formula, space group, method, remark, net magnetic moment [μB per formula unit]
CaMn3V4O12, C2/m, r²SCAN+U, -, 19.0
CoRh2Au, I-4m2, AM05, another spin order may be lower, 3.25